Computed values

We ran PBE on CoNiSi₄ (C2/m, #12) and found that its volume of the unit cell (12 atoms) is 155.8 Å³.
When Rh₂Ag₃AuZn₆ (I4mm, #107) is calculated with r²SCAN+SOC, the volume of the unit cell (24 atoms) is 354.6 Å³.
When Ag₃SO₄F (P-43m, #215) is calculated with optB86b-vdW, the volume of the unit cell (Z = 1) is 124.6 Å³.
When NaHoIn₈ (Amm2, #38) is calculated with r2SCAN, the volume of the unit cell is 504.0 Å³ and the number of formula units Z is 2.